DFT results

Q: What does r2SCAN+U give for CuHg(SeO3)2 (P2_1/c, #14) (remark: Some of its fitted couplings may be false, so none of these values can be relied on)?
A: The mean Cu spin magnetic moment including the spin polarization it induces is 1 Bohr magnetons.

Q: What does r2SCAN+U give for the rubidium potassium manganese fluoride Rb2KMnF6 (I4/m, #87)?
A: The mean Mn spin magnetic moment including the spin polarization it induces is 4 Bohr magnetons.

Task: estimate the r2SCAN meta-GGA result for the silver ruthenium oxide AgRuO3 (Pmmm, #47) (remark: The state that began with all its spins parallel has lost its moments, and lies 55 meV per spin above this order in r2SCAN, which is far less than parallel spins do in the model. So its spins don't follow the model, and none of these values can be relied on).
Answer: mean Ru spin magnetic moment including the spin polarization it induces 1.4 Bohr magnetons

Q: What does r2SCAN meta-GGA give for the strontium iron molybdenum oxide Sr5FeMo4O15 (P1, #1)?
A: The mean Fe spin magnetic moment including the spin polarization it induces is 4.48 Bohr magnetons.

Task: estimate the r2SCAN meta-GGA result for fcc Pd.
Answer: mean Pd spin magnetic moment including the spin polarization it induces 0.41 Bohr magnetons

Task: estimate the r2SCAN meta-GGA result for the yttrium iron gallium boride YFe2Ga2B (P4/mmm, #123) (remark: With all its spins parallel, the crystal lies 59 meV per spin above this order in r2SCAN, which is far more than in the model. So its spins don't follow the model, and none of these values can be relied on).
Answer: mean Fe spin magnetic moment including the spin polarization it induces 1.98 Bohr magnetons

Q: What does r2SCAN+U give for K3FeF6 (Fm-3m)?
A: The mean Fe spin magnetic moment including the spin polarization it induces is 5 Bohr magnetons.

Q: What does r2SCAN+U give for the radium manganese thorium oxide Ra2MnThO6 (Fm-3m, #225)?
A: The mean Mn spin magnetic moment including the spin polarization it induces is 3 Bohr magnetons.

Task: estimate the r2SCAN+U result for TlNiCl3 (P63/mmc).
Answer: mean Ni spin magnetic moment including the spin polarization it induces 2 Bohr magnetons

Q: What does r2SCAN meta-GGA give for RuSbO4 (I4_1md, #109)?
A: The mean Ru spin magnetic moment including the spin polarization it induces is 1 Bohr magnetons.

Task: estimate the r2SCAN meta-GGA result for the V-Pt-Ag compound VPt2Ag (P4/mmm, #123).
Answer: mean V spin magnetic moment including the spin polarization it induces 1.46 Bohr magnetons

Q: What does r2SCAN+U give for the barium manganese fluoride BaMn2F6 (P-31m, #162)?
A: The mean Mn spin magnetic moment including the spin polarization it induces is 5 Bohr magnetons.